Calculated properties

Sb2SiTe4 (R-3m) / r2SCAN+rVV10 / energy offset between the first and second valence bands: 0.76 eV
m-HfO2, substitutional zirconium impurity at the hafnium site paired with a substitutional silicon impurity at the hafnium site / HSE06 / binding energy of the complex (positive if bound) for Si_Hf⁺¹ + Zr_Hf⁰ ⇌ (Si_Hf–Zr_Hf)⁺¹: 0.03 eV / binding energy of the complex (positive if bound) for Si_Hf⁰ + Zr_Hf⁰ ⇌ (Si_Hf–Zr_Hf)⁰: 0.02 eV / binding energy of the complex (positive if bound) for Si_Hf⁻¹ + Zr_Hf⁰ ⇌ (Si_Hf–Zr_Hf)⁻¹: 0.01 eV
Tb2RuB6 (Pbam), (010) surface, ending in B over TbB / r2SCAN / vacuum work function: 3.60 eV
AuAsOS (P21) / r2SCAN shifted to the HSE06 gap / photon energy hν at the 1 per micron onset of direct absorption: 2.90 eV / theoretical absorption onset relative to the band gap: 0.04 eV / photon energy hν at the 10 per micron onset of direct absorption: 3.45 eV / direct absorption coefficient at 589 nm: 0.00 per μm / theoretical maximum power conversion efficiency of a 0.5 μm thick solar cell from direct absorption: 5.6 %